Co17Hf2 (space group R-3m)
functional: PBEsol+DMFT at 600 K with a fixed double counting, paramagnetic
DMFT bandgap Eg in the PM phase: 0.0 eV
m*/m_band (DMFT): 2.04
coefficient of the T-linear electronic heat capacity per formula unit in DMFT: 299.9 mJ/(mol K²)
max. local √⟨m_z²⟩ (DMFT): 1.63 μB
largest long-lived local moment along one axis in paramagnetic DMFT: 0.86 μB

SnZnSc (space group Pnma), (100) surface, 13.3 Å film
functional: HSE06
remark: doubtful: it includes the strain energy of another functional's geometry
γ_surf: 1.2 J/m²

Y2Cu3Zn2 (space group C2/m)
functional: r2SCAN
stiffness coefficient c46: -3.9 GPa

amorphous SiN (atomic ratio Si:N = 42.9:57.1), Ca at the Si position (Ca_Si), mean over sites
functional: HSE06
remark: this method missed its lab check in oxides; a learned potential made the glass
Et − EV, vertical transition -1 → -2: 2.08 eV
vertical trap depth below the conduction band edge for q = -1 → -2: 2.10 eV

NbCsB2O6 (space group Pmn21), on the r2SCAN structure
functional: r²SCANh
calculated direct gap Eg^dir: 4.86 eV

W(110)/baddeleyite-structured ZrO2(−111) interface
functional: r²SCAN+rVV10 with HSE06 band edges
electron barrier height: 1.49 eV

Ta2Ti4Si3C3 (space group C2/c)
functional: r2SCAN
L*: 74
redness (a*): 1
b*: 1
C* (CIELAB color): 1

MgIn2GeN4 (space group I-42m)
functional: HSE06
volume per atom: 14 Å3/atom

Ag3PS3 (space group P21/c)
functional: HSE06
calculated VBM–CBM gap: 2.3 eV

ZnRhNi2Sc4 (space group R-3m)
functional: r2SCAN
G: 49.4 GPa
Young modulus: 129 GPa
Poisson's ratio: 0.31
density ρ: 5.83 g/cm3
bulk modulus B: 112 GPa
elastic anisotropy (universal index): 0.01

AuAsS (space group Pca21), electrons
functional: HSE06 with spin–orbit coupling
S (300 K, doping 1e+18 cm⁻³): -431 uV/K
S (300 K, doping 1e+19 cm⁻³): -238 uV/K
S (300 K, doping 1e+20 cm⁻³): -90 uV/K
S (300 K, doping 1e+21 cm⁻³): -34 uV/K

Ti2ZrHf3Ge3 (space group Amm2)
functional: PBEsol
volume per atom: 18 Å3/atom

Ir9YLa2 (space group R-3m)
functional: r2SCAN
unscreened Drude plasma frequency ħω_p: 2.99 eV
minimum unscreened plasma energy over polarizations: 2.93 eV
localized surface plasmon resonance quality factor −ε1/ε2 at 633 nm: 0.21
opaque-surface solar absorptance α_sol: 37 %
light transmittance τv of a 10 nm layer: 17 %
width of the hyperbolic frequency range: 0.00 eV

silicon (space group P2221)
functional: r2SCAN
⟨V_Bader⟩(Si): 20.7 Å^3

Al8Mo2W (space group C2/m), Ga at the Al position (Ga_Al) (next to 8 Al, 3 Mo and 1 W), 1 in 24
functional: WC
remark: doubtful: it includes the strain energy of another functional's geometry
substitution energy E_sub: 0.2 eV

C12H28NiP2Se4 (space group P21/c), at 3 GPa
functional: DD-RSH-CAM
calculated smallest valence-to-conduction band gap at the same k-point: 5.379 eV

ZrBaGe3O9 (space group P-6c2)
functional: r2SCAN
magnitude of CQ(Zr): 1.68 MHz
highest-frequency Zr NQR line: 0.504 MHz
Vzz(Ge): 6.31 ×10²¹ V/m²
EFG asymmetry parameter η at the Ge site: 0.77
magnitude of CQ(Ge): 29.9 MHz
highest-frequency Ge NQR line: 4.74 MHz

zinc-blende BeS (space group F-43m)
functional: r2SCAN
S 3p electron count per atom (filled states): 4.5
S 3p-band center vs. VBM (occupied states): -2.73 eV

KTaO3(110) [Pm-3m]/Si3N4(10-10) [P63/m] heterojunction
functional: r²SCAN+rVV10 with HSE06 band edges
VBM of the film relative to the substrate: -1.82 eV
CBM of the film relative to the substrate: -4.18 eV

Mo4W2TaTi2 (space group C2/m)
functional: r2SCAN
stiffness coefficient c44: 56.3 GPa
stiffness coefficient c55: 113 GPa
stiffness coefficient c66: 90.1 GPa
stiffness coefficient c15: -2.4 GPa
stiffness coefficient c25: 5.4 GPa
stiffness coefficient c35: -1.3 GPa

fcc iron, neutral single vacancy (V_Fe), Fe-rich
functional: r2SCAN
unrelaxed E_form: 1.87 eV

Al2Zn5Au5 (space group R-3m)
functional: r2SCAN
real part ε1 of the complex permittivity for 633 nm light: -21
optical dielectric constant (imaginary part, 633 nm): 26

PtPd3Sb (space group C2/m)
functional: r2SCAN
enthalpy of formation: -0.3 eV per atom

GaFe3 (space group I4/mmm)
functional: r2SCAN
⟨V_Bader⟩(Fe): 11.9 Å^3
⟨V_Bader⟩(Ga): 13.0 Å^3

CaKSb (space group P4/nmm)
functional: rVV10
Debye temperature from elastic constants: 177.2 K

TlCsF2 (space group C2/m)
functional: r2SCAN
⟨V_Bader⟩(Cs): 35.0 Å^3
⟨V_Bader⟩(Tl): 31.6 Å^3
⟨V_Bader⟩(F): 16.8 Å^3

lithium pyrosilicate (space group P-421m)
functional: r2SCAN
one-dimensional rms displacement of Li atoms at 0 K: 0.084 Å
one-dimensional rms displacement of Si atoms at 0 K: 0.041 Å
one-dimensional rms displacement of O atoms at 0 K: 0.059 Å

W2InLaBa3O12 (space group R3m)
functional: r2SCAN
Vzz(La): -4.78 ×10²¹ V/m²
EFG asymmetry parameter η at the La site: 0.00
magnitude of CQ(La): 23.8 MHz
highest-frequency La NQR line: 5.10 MHz
Vzz(In): -0.98 ×10²¹ V/m²
EFG asymmetry parameter η at the In site: 0.00

Sc3AsTe (space group P21/m), (100) surface, 6.4 Å film
functional: r2SCAN
electron work function: 2.8 eV

AgNiMg5 (space group P4/mmm)
functional: r2SCAN
density of states at the Fermi level: 0.42 per eV per atom

Cs2Co(SO4)2·6H2O Tutton's salt
functional: r²SCAN+U
B0: 27 GPa

MnMoWV (space group F-43m)
functional: r2SCAN
dNN(V–Mn): 2.65 Å
dNN(V–Mo): 2.65 Å
dNN(W–Mo): 2.65 Å